Computed values

compound	symmetry	functional	result
Ti2MoSi(PO4)6	No. 146	r²SCAN+U+rVV10	volume of the unit cell (hexagonal axes) 1276 Å³; number of atoms in the cell 102
Ta7Cr6	No. 166	r2SCAN	cell volume (hexagonal axes, Z = 3) 590.5 Å³